According to r2SCAN on a learned potential's paths, zinc vacancy (Va_Zn) diffusion in tetragonal ordered Cd0.2Zn0.8Se (#119) (ion charge: 2, path: the easiest that leads in all three directions) has a migration energy for three-dimensional diffusion on the ion's own sublattice alone of 2.01 eV.